First-principles data

r²SCAN gives intermetallic Mg2HfIr2Ag in P4/mmm a plasma energy in r2SCAN of 4.12 eV, a phonon-limited resistivity at 77 K by Ziman's formula in r2SCAN of 1.65 μΩ cm, a Drude lifetime of the electrons at 300 K in r2SCAN of 31.1 fs, a rise of the phonon-limited resistivity with temperature at 300 K in r2SCAN of 0.358 % per K, a ratio of the highest to the lowest resistivity by direction in r2SCAN of 1.49 and a phonon-limited resistivity at 300 K along the best direction in r2SCAN of 8.27 μΩ cm.